{"formula": "KNbMoO6", "sg": "P3", "xc": "r²SCAN", "EFG Vzz (K) [×10²¹ V/m²]": -1.04, "EFG asymmetry parameter η at the K site": 0.00, "K NQCC (absolute value) [MHz]": 1.52, "highest NQR transition frequency for K [MHz]": 0.758, "EFG Vzz (Nb) [×10²¹ V/m²]": 7.13, "EFG asymmetry parameter η at the Nb site": 0.00}
{"formula": "Y2HfCo2", "sg": "Immm", "xc": "r²SCAN", "remark": "metallic, and in good metals electrons carry most of the heat", "bulk/shear modulus ratio": 2.35, "longitudinal sound velocity vL [km/s]": 3.95, "transverse speed of sound [km/s]": 2.06, "mean sound speed [km/s]": 2.30, "characteristic Debye temperature Θ [K]": 251, "κL,min [W/m·K]": 0.60}
{"formula": "K2MgNp3O12", "sg": "P-1", "xc": "r2SCAN+U", "ΔEf [eV per atom]": -2.6}
{"formula": "BiGa2BO6", "sg": "C2/c", "case": "electron transport", "xc": "HSE06 + spin-orbit coupling", "Seebeck coefficient α for a doping density of 1e+18/cm³ at 900 K [uV/K]": -755, "Seebeck coefficient α for a doping density of 1e+19/cm³ at 900 K [uV/K]": -556, "Seebeck coefficient α for a doping density of 1e+20/cm³ at 900 K [uV/K]": -358, "Seebeck coefficient α for a doping density of 1e+21/cm³ at 900 K [uV/K]": -159}
{"formula": "MgGeSb2 (001)", "sg": "I-42d", "xc": "r²SCAN", "remark": "may be polar", "surface energy per unit area [J m⁻²]": 0.6}
{"formula": "PbS", "sg": "P4/nnc", "experiment": "PbS (rocksalt, Fm-3m): smallest direct gap 0.41 eV (300 K, direct)", "xc": "optB86b-vdW", "calculated smallest valence-to-conduction band separation at the same k-point [eV]": 1.12}
{"formula": "AgAsO3 (11-20)", "sg": "R-3", "xc": "r²SCAN", "surface energy per unit area [J m⁻²]": 0.5}
{"formula": "Y3TaO7(010) (C222_1) covered by SnO(001) (P4/nmm)", "xc": "r2SCAN+rVV10 with HSE06 band edges", "band offset VBM(SnO) − VBM(Y3TaO7) [eV]": 2.64, "band offset CBM(SnO) − CBM(Y3TaO7) [eV]": -2.19}
{"formula": "La4InN", "sg": "Cmcm", "xc": "r²SCAN", "intraband plasma frequency [eV]": 2.60, "root-mean-square Fermi velocity [×10⁵ m/s]": 3.18, "product of resistivity and mean free path [×10⁻¹⁶ Ω m²]": 24.2, "ħω_p,min [eV]": 1.84, "ħω_p (max) [eV]": 3.49, "ρ × λ (best axis) [×10⁻¹⁶ Ω m²]": 13.8}
{"formula": "W2CrMo", "sg": "P4/mmm", "xc": "GGA-PBEsol", "V/N [Å^3/atom]": 15}
{"formula": "KPbLaBr6", "sg": "P-31c", "xc": "HSE06", "calculated smallest valence-to-conduction band separation at the same k-point [eV]": 5.19, "calculated SOC-corrected band gap [eV]": 4.25, "calculated direct band gap with SOC [eV]": 4.27}
{"formula": "TlPbCuBr4", "sg": "P2_1/m", "xc": "r2SCAN+rVV10", "E above hull [meV/atom]": 33, "energy of cohesion [eV per atom]": 3.02, "mass density [g/cm3]": 6.41, "DFT+SOC formation energy [eV per atom]": -0.740}
{"formula": "NiRh4AuGa2", "sg": "P4/mmm", "xc": "r2SCAN + spin-orbit coupling", "MAE density [MJ/m³]": -0.88, "magnetocrystalline anisotropy energy [meV per magnetic atom]": -0.61, "spin magnetisation [T]": 0.29}
{"formula": "Tm2Mo2C3", "sg": "C2/m", "xc": "r²SCAN", "remark": "4f moments left out", "net magnetization [μB/atom]": 0.0}
{"formula": "K2NaBP2", "sg": "C2/m", "case": "electron transport", "xc": "HSE06 + spin-orbit coupling", "Seebeck coefficient α for a doping density of 1e+18/cm³ at 300 K [uV/K]": -624, "Seebeck coefficient α for a doping density of 1e+19/cm³ at 300 K [uV/K]": -426, "Seebeck coefficient α for a doping density of 1e+20/cm³ at 300 K [uV/K]": -232, "Seebeck coefficient α for a doping density of 1e+21/cm³ at 300 K [uV/K]": -77}
{"formula": "TbBi2O4Br", "sg": "P4/mmm", "xc": "r²SCAN", "F_vib(50 K) [meV/atom]": 46, "F_vib(100 K) [meV/atom]": 43, "F_vib(200 K) [meV/atom]": 26, "F_vib(298 K) [meV/atom]": 1, "F_vib(600 K) [meV/atom]": -116, "F_vib(1000 K) [meV/atom]": -329}
{"formula": "β-GaS", "xc": "HSE06+D3", "net magnetization [μB/atom]": 0.0}
{"formula": "Sr6Te3Se2S", "sg": "C2/m", "xc": "r2SCAN+rVV10", "effective hole mass parallel to b [m₀]": 0.60, "hole mass along an axis tilted 23° from [101] [m₀]": 0.61, "hole mass along an axis tilted 18° from [10−1] [m₀]": 1.1}
{"formula": "Ag2SnTe2Se", "sg": "Cmc2_1", "xc": "HSE06 + spin-orbit coupling", "Seebeck coefficient α at 300 K without doping [uV/K]": -465, "Seebeck coefficient α at 600 K without doping [uV/K]": -256, "Seebeck coefficient α at 900 K without doping [uV/K]": -176}
{"formula": "CaYSeS", "sg": "P4/mmm", "case": "(1,1) superlattice", "xc": "MACE-MPA-0 (machine-learned potential)", "V/N [Å^3/atom]": 24}
{"formula": "WMo8Pt3", "sg": "P2/m", "case": "neutral Mo vacancy (site 1 of 5), 24-atom cell", "xc": "r2SCAN+SOC", "electronic DOS in a window of about ±0.4 eV centered on the Fermi energy [states/eV per atom]": 0.850}
{"formula": "DyAl3Cl12", "sg": "P3112", "case": "Mg on Dy's site", "xc": "r2SCAN+rVV10 with HSE06 band edges", "0–0 transition energy for electron capture starting from charge state 0 [eV]": 4.48, "reorganisation energy λ for electron capture by a centre of charge 0 [eV]": 1.54, "avg. phonon energy (e⁻ capture at q = 0) [meV]": 34, "classical ΔEb for nonradiative electron capture at charge 0 [eV]": 1.40, "peak emission energy Eem for electron capture at charge 0 (if radiative) [eV]": 2.94, "emission FWHM at 300 K for electron capture in charge state 0 [eV]": 0.71}
{"formula": "Au5Zn4", "sg": "Immm", "xc": "r²SCAN", "V/N [Å^3/atom]": 16}
{"formula": "PtTe", "sg": "Cmcm", "xc": "r²SCAN", "interband part of Im ε(ω) at a photon energy of 0.5 eV": 48, "interband part of Im ε(ω) at a photon energy of 0.75 eV": 37, "interband part of Im ε(ω) at a photon energy of 1 eV": 24, "interband part of Im ε(ω) at a photon energy of 1.25 eV": 19, "interband part of Im ε(ω) at a photon energy of 1.5 eV": 17, "interband part of Im ε(ω) at a photon energy of 2 eV": 12}